Calculations on Ta4Ir5P5 in I-4 with r2SCAN yield a formation enthalpy of -0.59 eV/atom. Calculations on La2Mg3Ru2 in C2/m, no. 12 with r2SCAN yield a Ru quadrupolar coupling constant C_Q (absolute value) of 50.9 MHz and a highest pure quadrupole resonance frequency of ruthenium of 15.2 MHz. With r2SCAN, we obtain for Pt12Al3Sb in P4/mmm, no. 123 a bare Drude plasma energy of 2.38 eV, a lowest principal unscreened plasma frequency of 1.36 eV, a ħω of the lowest plasmon of 19.01 eV, a solar absorptance α_s (opaque) of 41 %, a T_vis of a 10 nm film of 11 % and a hyperbolic bandwidth of 0.00 eV. Calculations on pyrochlore lutetium hafnate with r2SCAN+rVV10 yield a magnetic moment of 0.00 μ_B/atom. With r2SCAN + SOC, we obtain for n-type conduction in BiCuP2Se6 in R-3, no. 148 (remark: The undoped crystal's own electrons and holes change the coefficient by 10 μV/K or more up to 10¹⁸ per cm³ at 900 K, and the second set's often at heavier doping and lower temperature too. Those values hang on the gap, and on giving electrons and holes the same relaxation time. r2SCAN usually makes a gap too narrow) a S (600 K, doping 1e+18 cm⁻³) of -576 uV/K, a S (600 K, doping 1e+19 cm⁻³) of -382 uV/K, a S (600 K, doping 1e+20 cm⁻³) of -213 uV/K and a S (600 K, doping 1e+21 cm⁻³) of -64 uV/K. With r2SCAN, we obtain for zinc selenite (ZnSeO3) in Pbca, no. 61 (600 K) a κ_L along a of 1.8 W/m-K, a lattice thermal conductivity along [010] of 1.5 W/m-K and a lattice thermal conductivity along [001] of 1.0 W/m-K. Calculations on Rb2Cd3SnAs4 in Cm, no. 8 with r2SCAN+rVV10 yield a G of 20.3 GPa and a modulus of elasticity of 51 GPa. Calculations on CaYbSbI in R3m, no. 160 with HSE06 yield a calculated min. direct gap of 1.70 eV, a calculated E_gap with SO coupling of 1.05 eV and a calculated minimum direct band gap with spin-orbit coupling of 1.21 eV. Calculations on Sr2Ag5Al5 in Amm2 with r2SCAN yield a 11 component of the elastic stiffness tensor in Voigt notation of 130 GPa, a 12 component of the elastic stiffness tensor in Voigt notation of 33.3 GPa, a 13 component of the elastic stiffness tensor in Voigt notation of 47.2 GPa, a 22 component of the elastic stiffness tensor in Voigt notation of 95.3 GPa, a 23 component of the elastic stiffness tensor in Voigt notation of 45.0 GPa and a 33 component of the elastic stiffness tensor in Voigt notation of 108 GPa. With HSE06, we obtain for Sr2Bi2O2S3 in C2/m, no. 12 a calculated direct gap E_g,dir of 2.175 eV. With r2SCAN, we obtain for the (010) surface of La2NiC in Cmcm an E_ad (intact CH4, r2SCAN) of -0.13 eV. Calculations on substitutional aluminum on the germanium site (Al_{Ge}) in ordered Sn0.5Ge0.5O2 in I4_1md, no. 109 with r2SCAN with HSE06 band edges (remark: further charges may be stable) yield a zero-phonon line for electron capture in charge state 0 of 2.25 eV, a Franck–Condon relaxation energy on electron trapping by the 0 charge state of 1.02 eV, a ⟨ħω⟩ (e⁻ capture, initial q = 0) of 61 meV, a Huang–Rhys factor (lower bound) for electron capture in the 0 charge state of 16.8, a classical NMP barrier (e⁻ capture, initial charge state 0) of 0.37 eV and a vertical emission energy for radiative electron capture by the 0 state of 1.23 eV. Calculations on Al2O3(0001) (R-3c) covered by FeSe2(001) (Pnnm), coincidence cell 2 with r2SCAN+rVV10 yield a work of separation per unit area of 0.606 J/m2, a minimum atom–atom distance between film and substrate of 2.49 Å and an interface dipole (ID) of 0.339 eV. With r2SCAN, we obtain for Mg2Ni3Al in R-3m, no. 166 a lightness (L*) of 81, an a* value of 4, a b* value of 8 and a C*_ab of 9. Calculations on BiMnO3 in C2/c (at 300 K) with r2SCAN+U yield a κ_L along a of 2.9 W/m-K, a lattice thermal conductivity along [010] of 2.3 W/m-K and a lattice thermal conductivity along [001] of 2.4 W/m-K. With r2SCAN + SOC, we obtain for Na3YSc2S6 in C2/m, no. 12 an energy separation of the spin-split valence bands of 0.00 meV, a linear spin-splitting coefficient for holes of 0.00 eV Å, a conduction-band spin splitting of 0.00 meV and a spin-splitting coefficient α_CB of 0.00 eV Å. With r2SCAN, we obtain for Ca7CuPt2O12 in C2, no. 5 a lattice vibrational free energy at 50 K of 59 meV per atom, a lattice vibrational free energy at 100 K of 57 meV per atom, a lattice vibrational free energy at 200 K of 47 meV per atom, a lattice vibrational free energy at 298 K of 30 meV per atom, a lattice vibrational free energy at 600 K of -62 meV per atom and a lattice vibrational free energy at 1000 K of -241 meV per atom. Calculations on C9H7IN2O in P-1, no. 2 with r2SCAN+rVV10 yield a C 2p electron count per atom (filled states) of 2.7, a C 2p-band center vs. VBM (occupied states) of -5.08 eV, a H 1s electron count per atom (filled states) of 0.6, a H 1s-band center vs. VBM (occupied states) of -5.73 eV, an O 2p electron count per atom (filled states) of 4.6 and an O 2p-band center vs. VBM (occupied states) of -3.14 eV. Calculations on substitutional bismuth on the lead site (Bi_{Pb}) in PbTi3O7 in P2_1/m, no. 11 (in the growth environment that most promotes this defect) with r2SCAN with HSE06 band edges (remark: further charges may be stable) yield a formation energy for E_F in the middle of the band gap of -0.60 eV. With r2SCAN+rVV10, we obtain for TcH2Br6 in C2/c, no. 15 an average spin moment m_s per Tc site including the moments it induces of 3 μB. With r2SCAN+U, we obtain for TiVO4 in P21/c a volume of 10.7 Å^3/atom. With SevenNet-0 (machine-learned potential), we obtain for Al3N2P in P3m1 (+3% shear strain between [0001] and [11-20]) a lowest zone-center optical phonon frequency (negative if imaginary) of 57.30 cm⁻¹. Calculations on MgPd2Ag in P4/mmm with r2SCAN yield an ω_p of 6.34 eV, a v_F,rms of 9.96 ×10⁵ m/s, a figure of merit ρ_0λ of 12.6 ×10⁻¹⁶ Ω m², a minimum plasma frequency of 6.04 eV, a plasma frequency along the direction where it is highest of 6.91 eV and a resistivity–mean free path product along the best axis of 10.8 ×10⁻¹⁶ Ω m². With r2SCAN+rVV10 with HSE06 band edges, we obtain for Zr3GeO8(001) (I-42m) on a HfO2(100) (Pca2_1) substrate a valence-band offset (Zr3GeO8 minus HfO2) of -0.215 eV and a conduction-band offset (Zr3GeO8 minus HfO2) of -0.540 eV.